{"formula": "Nb6MoRu", "sg": "No. 139", "xc": "r²SCAN", "C11 [GPa]": 309, "C12 [GPa]": 184, "C13 [GPa]": 136, "C33 [GPa]": 324, "C44 [GPa]": 71.4, "C66 [GPa]": 105}
{"formula": "SrMnAl4", "sg": "No. 51", "xc": "r²SCAN", "C11 [GPa]": 132, "C12 [GPa]": 45.9, "C13 [GPa]": 19.5, "C22 [GPa]": 113, "C23 [GPa]": 35.6, "C33 [GPa]": 69.3}
{"formula": "ZrPd5", "sg": "No. 65", "xc": "r²SCAN", "C11 [GPa]": 245, "C12 [GPa]": 151, "C13 [GPa]": 143, "C22 [GPa]": 242, "C23 [GPa]": 147, "C33 [GPa]": 248}
{"formula": "Hf3Ir2Au3", "sg": "No. 189", "xc": "r²SCAN", "C11 [GPa]": 278, "C12 [GPa]": 144, "C13 [GPa]": 125, "C33 [GPa]": 251, "C44 [GPa]": 75.2}
{"formula": "Sr5CaMg6", "sg": "No. 71", "xc": "r²SCAN", "C11 [GPa]": 46.8, "C12 [GPa]": 16.6, "C13 [GPa]": 1.2, "C22 [GPa]": 29.4, "C23 [GPa]": 17.8, "C33 [GPa]": 45.3}
{"formula": "Ca2Ga2Sn", "sg": "No. 65", "xc": "r²SCAN", "C11 [GPa]": 103, "C12 [GPa]": 35.1, "C13 [GPa]": 36.4, "C22 [GPa]": 73.0, "C23 [GPa]": 25.9, "C33 [GPa]": 51.3}
{"formula": "Ba3Fe3N5", "sg": "No. 2", "xc": "r²SCAN", "C45 [GPa]": 5.8, "C46 [GPa]": -5.1, "C56 [GPa]": -4.5}
{"formula": "BaCd2", "sg": "No. 74", "xc": "r²SCAN", "C44 [GPa]": 4.6, "C55 [GPa]": 7.4, "C66 [GPa]": 3.5}
{"formula": "YAuZn11", "sg": "No. 12", "xc": "r²SCAN", "C46 [GPa]": 2.3}
{"formula": "AlPSeS3", "sg": "P1", "xc": "r²SCAN", "C11 [GPa]": 50.2, "C12 [GPa]": 2.2, "C13 [GPa]": 24.9, "C22 [GPa]": 44.0, "C23 [GPa]": 24.0, "C33 [GPa]": 44.1}
{"formula": "FeCl2", "sg": "No. 12", "xc": "r²SCAN+U+rVV10", "C11 [GPa]": 76.1, "C12 [GPa]": 22.2, "C13 [GPa]": 10.4, "C22 [GPa]": 84.5, "C23 [GPa]": 9.8, "C33 [GPa]": 27.3}
{"formula": "BaNd2PtO5", "sg": "No. 127", "xc": "r²SCAN", "C11 [GPa]": 205, "C12 [GPa]": 107, "C13 [GPa]": 88.4, "C33 [GPa]": 253, "C44 [GPa]": 47.2, "C66 [GPa]": 75.6}